Task: estimate the PBEsol result for the FeSeS (001) surface (P2$_{1}$3) (8.3 Å thick).
Answer: surface electron affinity 4.55 eV

Task: estimate the r2SCAN result for NaSr2Ca2B3N6 (Fmmm).
Answer: volume 14.3 Å³/atom

Task: estimate the r2SCAN result for the Mössbauer hyperfine parameters of 193Ir in IrAuIn$_{4}$ (P4/mmm).
Answer: isomer shift against Ir metal (Ir) -0.05 mm/s

Q: What does r2SCAN+U give for Mg$_{14}$ZnVO$_{16}$ (Pmmm)?
A: The energy of formation is -2.90 eV/atom.